DFT results

Formula; Space group; System; Method; Remark; Result
VMn2Co5; No. 139; -; r2SCAN meta-GGA; -; "resistivity–mean free path product along the worst axis 16.1 ×10⁻¹⁶ Ω m²; degree of transport spin polarisation 40 %"
AgAlGeO4 (112); No. 82; top layer half a plane of O, then AgAlGe, from the bulk band edges; HSE06 hybrid DFT; -; surface ionization energy 7.3 eV
amorphous Ca4Al; -; -; r2SCAN meta-GGA; a learned potential made the glass; electrical resistivity at 300 K from the Kubo-Greenwood formula 121 micro-ohm cm
Pb4SnTeS4; No. 160; -; r2SCAN+rVV10; -; "5s-projected electron count per Te site in the occupied bands 1.7; Te 5s-band center vs. VBM (occupied states) -11.15 eV; 5p-projected electron count per Te site in the occupied bands 4.4; Te 5p-band center vs. VBM (occupied states) -2.52 eV; 3p-projected electron count per S site in the occupied bands 4.7; S 3p-band center vs. VBM (occupied states) -3.00 eV"
P4/mbm Nb3B2(100) on Fd-3m Pd13Te3(100); -; -; r2SCAN+rVV10; -; "interfacial work of separation 4.62 J/m^2; shortest interatomic distance across the interface 2.18 Å; ΔΦ (Nb3B2 relative to Pd13Te3) -0.745 eV"
Ru2MoGe; P4/mmm; -; r2SCAN meta-GGA; -; "EFG tensor eigenvalue Vzz for Ru 1.63 ×10²¹ V/m²; Ru-site field-gradient asymmetry parameter 0.00; abs(CQ) for Ru 18.1 MHz; maximum ruthenium nuclear quadrupole resonance (NQR) frequency 5.42 MHz; EFG tensor eigenvalue Vzz for Mo 5.58 ×10²¹ V/m²; Mo-site field-gradient asymmetry parameter 0.00"
AgTlO2; R-3m; -; SevenNet-l3i5 (machine-learned potential); -; lowest zone-centre optic mode frequency (negative when imaginary) 68.45 cm-1
Ir3In2S2; No. 166; -; r2SCAN meta-GGA; -; "intraband plasma frequency 3.09 eV; root-mean-square Fermi velocity 3.43 ×10⁵ m/s; bulk resistivity × electron mean free path 18.9 ×10⁻¹⁶ Ω m²; minimum plasma frequency 2.97 eV; highest plasma frequency ωp in any direction 3.14 eV; product of bulk resistivity and mean free path (ρ0λ) along the optimal axis 18.6 ×10⁻¹⁶ Ω m²"
Ca2MgAs2; No. 36; As_i center, in the growth that favours it most; r2SCAN+rVV10 with HSE06 band edges; further charges may be stable; "formation energy in the +3 charge state with the Fermi level at the valence band maximum 1.69 eV; formation energy in the +2 charge state with the Fermi level at the valence band maximum 1.43 eV; formation energy in the +1 charge state with the Fermi level at the valence band maximum 1.45 eV; formation energy in the 0 charge state with the Fermi level at the valence band maximum 2.27 eV; formation energy in the -1 charge state with the Fermi level at the valence band maximum 2.94 eV; formation energy in the -2 charge state with the Fermi level at the valence band maximum 5.47 eV"
Na2UTe2O10; C2/m; electrons; r2SCAN + spin-orbit coupling; The electrons are so heavy that they may hop rather than move in bands, which the calculation assumes; "thermopower S with 1e+18 carriers/cm³ at 300 K -767 μV/K; thermopower S with 1e+19 carriers/cm³ at 300 K -569 μV/K; thermopower S with 1e+20 carriers/cm³ at 300 K -369 μV/K; thermopower S with 1e+21 carriers/cm³ at 300 K -162 μV/K"
WMoS4; P-3m1; -; r2SCAN+rVV10; -; "mean Bader atomic volume of tungsten 12.7 Å³; mean Bader atomic volume of molybdenum 12.4 Å³; mean Bader atomic volume of sulfur 20.9 Å³"
FePt2Au; No. 123; -; r2SCAN meta-GGA; -; "11 component of the elastic stiffness tensor in Voigt notation 282 GPa; 12 component of the elastic stiffness tensor in Voigt notation 133 GPa; 13 component of the elastic stiffness tensor in Voigt notation 184 GPa; 33 component of the elastic stiffness tensor in Voigt notation 249 GPa; 44 component of the elastic stiffness tensor in Voigt notation 62.9 GPa; 66 component of the elastic stiffness tensor in Voigt notation 45.7 GPa"
Y4GaS3; No. 139; -; r2SCAN meta-GGA; -; heat of formation -1.9 eV/atom
RbNaZn2Sb2; No. 164; -; HSE06 hybrid DFT; -; calculated band-gap energy 1.3 eV
amorphous Hf–Zr–Al–Ba–O–N (20.2 at.% Hf, 9.9 at.% Zr, 4.9 at.% Al, 3 at.% Ba, 44.6 at.% O and 17.3 at.% N); -; -; r2SCAN meta-GGA; a learned potential made the glass; static relative permittivity 19.949
Cu4SnGe; No. 187; -; HSE06 with spin-orbit coupling; -; "smallest energy separation ΔE between EF and a Weyl or Dirac crossing with the HSE06 hybrid functional 0.86 eV; log10 of the conduction electron concentration in cm⁻³ at 300 K (HSE06) 21.66"
MgZnSi2O6 (001); No. 15; 5.0 Å film; HSE06 hybrid DFT; -; surface energy per unit area 1.2 J/m^2
film of I4/mmm VNi3 (101) on R-3m KBiS2 (10-14); -; -; r2SCAN+rVV10; -; "shortest interatomic distance across the interface 2.12 Å; interface dipole potential 2.03 eV"
Cr9(PO4)8; P-1; -; r2SCAN+U; -; net magnetic moment μ 0.4 μB per atom
MgPSeS2; No. 12; at 600 K; r2SCAN+rVV10; -; "median group velocity of heat-carrying phonons along the direction of highest thermal conductivity 2.7 km/s; median heat-carrier lifetime in the most thermally conductive direction 8.4 ps"
Sr2Ca4P3At3; No. 12; -; GGA-PBEsol; -; calculated band-gap energy 1.6 eV
BaSrGa4O8; No. 44; -; r2SCAN meta-GGA; signs depend on the cell's orientation; "electro-optic coefficient r42 -1.23 pm/V; electro-optic coefficient r13 -1.18 pm/V; electro-optic coefficient r33 1.16 pm/V; electro-optic coefficient r51 -1.07 pm/V; electro-optic coefficient r23 -0.82 pm/V"
Ag3TaS4 (100); No. 121; -; r2SCAN+rVV10; -; surface energy per unit area 0.4 J/m^2
Hg3ZnS4; No. 215; La_Hg center; r2SCAN+rVV10 with HSE06 band edges; -; "(+/0) defect level above the top of the valence band 1.04 eV; (+/0) defect level below the bottom of the conduction band 0.00 eV"